{"formula": "SrRuO4", "sg": "I41/a", "xc": "r2SCAN+DMFT at 600 K with no U on the anions, paramagnetic, from the conductivity under 0.5 eV", "remark": "as a metal, which may be false", "plasma energy ħω_p from σ1(ω) below 0.5 eV in dynamical mean-field theory [eV]": 1.51}
{"formula": "NaTa3O8", "sg": "Ibam, No. 72", "case": "Ta_Na", "xc": "r2SCAN with HSE06 band edges", "remark": "further charges may be stable", "unpaired electron number in the q = +4 state": 0.00, "unpaired electron number in the q = +3 state": 1}